Boltzmann equation in PET-OMat, on a structure that the potential relaxed and DFT didn't gives Mg7Mn3V3O13 [R3] (temperature: 300) (remark: without scattering by spins) a lattice thermal conductivity along b at 300 K by the Boltzmann equation in a learned potential of 7.06 W/(m K) and a lattice thermal conductivity along c at 300 K by the Boltzmann equation in a learned potential of 8.12 W/(m K).